Computed values

We ran r2SCAN on tetragonal PuCa₃S₄ [P4/mmm, no. 123] and found that its calculated electronic band gap is 0.0 eV.